Sr2ScHfAs4 (P2/m, #10) by r2SCAN+rVV10 → formation energy -1.34 eV atom⁻¹
Ag5Cu3F12 (P-62m) by r2SCAN+U → formation energy -1.51 eV atom⁻¹
Mg6VO7 (R-3, #148) by r2SCAN+U → formation energy -2.91 eV atom⁻¹
Nb3In (Cmmm, #65) by MS-B86bl → formation energy 0.01 eV atom⁻¹
PdAgAuIn (F-43m, #216) by r²SCAN → formation energy -0.28 eV atom⁻¹
NbVFe2 (P4/mmm, #123) by r²SCAN (remark: doubtful: it includes the strain energy of another functional's geometry) → formation energy 0.08 eV atom⁻¹
β-SrCN2 (R-3m) by revPBE → formation energy -0.77 eV atom⁻¹; vs experiment: SrCN2 (phase not stated): formation enthalpy = -72.5 kcal/mol (298 K)
Cs3Ag3Sb2 (R-3m, #166) by r2SCAN+rVV10 → formation energy -0.42 eV atom⁻¹
Ti5WCu2 (I4/mmm, #139) by r²SCAN → formation energy -0.03 eV atom⁻¹
Sc2AsSe (R-3m) by GGA-PBEsol → formation energy -1.60 eV atom⁻¹
beta-silicon carbide by RPBE → formation energy -0.16 eV atom⁻¹; vs experiment: formation enthalpy = -65.3 kJ/mol (cubic, beta, 298.15 K)
TlRuSbO6 (P312, #149) by r²SCAN → formation energy -1.18 eV atom⁻¹
Cs2TlGa3F12 (R-3m, #166) by r²SCAN → formation energy -2.90 eV atom⁻¹
L12 AgAu3 by r²SCAN → formation energy -0.06 eV atom⁻¹
LiMg3Zn (Cmcm) by r²SCAN → formation energy -0.10 eV atom⁻¹
gadolinium vanadate (P4/nbm, #125) by HSE06 (remark: doubtful: it includes the strain energy of another functional's geometry) → formation energy -3.05 eV atom⁻¹
ordered Ga0.6Al0.4P0.8As0.2 (R3m, #160) by AM05 (remark: doubtful: it includes the strain energy of another functional's geometry) → formation energy -0.44 eV atom⁻¹
MgZn2Br6·6H2O (Immm, #71) by r2SCAN+rVV10 → formation energy -1.17 eV atom⁻¹
CsLi2ErI6 (R-3, #148) by r2SCAN+rVV10 → formation energy -1.53 eV atom⁻¹
LiV2I6 (C2, #5) by r2SCAN+U+rVV10 → formation energy -0.82 eV atom⁻¹
Ba2NiSbO6 (Fm-3m, #225) by HSE06 → formation energy -1.85 eV atom⁻¹
Pb3ZrTi2O9 (P4mm, #99) by LDA (remark: doubtful: it includes the strain energy of another functional's geometry) → formation energy -2.70 eV atom⁻¹
Ba2Ca2Zn2BiAs3 (Cm, #8) by r²SCAN → formation energy -1.09 eV atom⁻¹
SrCo2(AsO4)2 (P-1, #2) by r2SCAN+U → formation energy -1.84 eV atom⁻¹